Calculations on Tl3FeCl5 (I4/mcm) with GGA-PBE yield a formation energy from the elements of -1.0 eV per atom. Calculations on cubic SrCuH$_{3}$ (Pm$\bar{3}$m, #221) with r²SCAN yield a formation energy from the elements of -0.4 eV per atom. Calculations on monoclinic Pb$_{3}$(CN$_{2}$)S$_{2}$ (C2/m, #12) with r²SCAN+rVV10 yield a formation energy from the elements of -0.3 eV per atom. Calculations on cubic MgP$_{2}$ (Pa$\bar{3}$, #205) with r²SCAN yield a formation energy from the elements of -0.1 eV per atom. Calculations on RbAg3Se2 (C2/m) with r²SCAN+rVV10 yield a formation energy from the elements of -0.5 eV per atom. With HSE, we obtain for monoclinic LiHgB$_{3}$O$_{6}$ (P2$_{1}$, #4) a formation energy from the elements of -2.1 eV per atom. With r²SCAN+U, we obtain for hexagonal Ba$_{12}$Cr$_{10}$O$_{25}$(BO$_{3}$)$_{2}$ (P$\bar{6}$, #174) a formation energy from the elements of -2.7 eV per atom. Calculations on tetragonal MnAl$_{2}$Te$_{4}$ (I$\bar{4}$, #82) with r²SCAN+rVV10 yield a formation energy from the elements of -0.6 eV per atom. Calculations on rhombohedral Cs$_{3}$FeS$_{3}$ (R3m, #160) with r²SCAN yield a formation energy from the elements of -1.0 eV per atom. Calculations on rhombohedral ZnTe (R3m, #160) with GGA-PBEsol yield a formation energy from the elements of -0.4 eV per atom. In experiments on ZnTe (zincblende, F-43m), the formation enthalpy is -119.2 kJ/mol (298 K). With GGA-PBEsol, we obtain for Au5Sn (R32) a formation energy from the elements of -0.1 eV per atom. In experiments on it, the formation enthalpy is -34.8 kJ/mol (ζ′, hcp). Calculations on alpha-Cs$_{3}$Sb$_{2}$Cl$_{9}$ (P$\bar{3}$m1, #164) with r²SCAN+rVV10 yield a formation energy from the elements of -1.7 eV per atom. With HSE, we obtain for rhombohedral YAgO$_{2}$ (R$\bar{3}$m, #166) a formation energy from the elements of -2.4 eV per atom. Calculations on orthorhombic CaCuO$_{2}$ (Amm2, #38) with rev-vdW-DF2 yield a formation energy from the elements of -1.9 eV per atom. Calculations on tetragonal Mg$_{2}$MnRuGe$_{2}$ (P4/nmm, #129) with r²SCAN yield a formation energy from the elements of -0.3 eV per atom. With r²SCAN+D4, we obtain for rhombohedral Li$_{4}$BiSe$_{2}$I$_{3}$ (R$\bar{3}$m, #166) a formation energy from the elements of -1.2 eV per atom.